Simulation summary

At the DFT-LDA level, diamond cubic Si in Fd-3m, no. 227 shows a conventional cell volume (8 atoms) of 158.0 Å³ and a volume per atom of 19.75 Å³.
According to MACE-MPA-0 (machine-learned potential), UFeGa5 in P4/mmm, no. 123 has a cell volume of 122.9 Å³ and a number of atoms in the cell of 7.
At the PET-MAD-S 1.6 (machine-learned potential) level, Al4Ga2NP2As3 in Cm shows a volume of the conventional unit cell of 474.6 Å³, a number of atoms in the cell of 24 and a volume per atom of 19.78 Å³.
According to r2SCAN meta-GGA, TeSeO6 in R-3 has a unit cell volume (hexagonal axes, Z = 3) of 250.6 Å³.
At the r2SCAN meta-GGA level, Y2Cu2O2TeS in P4mm, no. 99 shows a conventional cell volume of 134.9 Å³ and a number of atoms in the cell of 8.
At the r²SCAN+U level, NiSiO4 in Cmcm, no. 63 shows a unit-cell volume (Z = 4) of 235.7 Å³.
At the PBE+U level, MnCrVO5 in C2/c, no. 15 shows a cell volume (32 atoms) of 404.8 Å³ and a volume per atom of 12.65 Å³.
According to HSE06 hybrid DFT, AgCuHgGeTe4 in I-4 has a conventional cell volume of 488.0 Å³ and a number of formula units Z of 2.